DFT-r2SCAN gives monoclinic La₃Bi₆SbAs₂ (C2/m) a shortest center-to-vertex distance in the As coordination polyhedron of 3.169 angstrom and a longest As bond length in the first coordination shell of 3.622 angstrom.